Calculated properties

| Compound | Space group | Functional | Result |
|---|---|---|---|
| tetragonal SnGe4C | No. 119 | PBEsol | D(E) averaged from about 0.2 eV below to about 0.2 eV above E_F 0.252 states/eV per atom |
| monoclinic V2SnCaO8 | No. 12 | r2SCAN | mean Bader charge on calcium atoms 1.67 e; mean Bader charge on tin atoms 2.65 e; mean Bader charge on vanadium atoms 2.28 e; mean Bader charge on oxygen atoms -1.11 e |